Simulation summary

Crystal & Space group & Functional & Upper limit of the energy barrier to polarisation reversal [meV/atom] & Upper bound to the double-well depth of the polar distortion [meV/atom] & Upper limit of the intrinsic coercive field [MV/cm] & Total-energy difference E(nonpolar reference) − E(polar) [meV/atom] \\
\hline
Ti3SnO8 & No. 3 & r²SCAN & 80.2 & 80.2 & 96.3 & 80.2 \\
Ca2BiVO6 & No. 36 & r²SCAN & 151 & 151 & 480 & 151 \\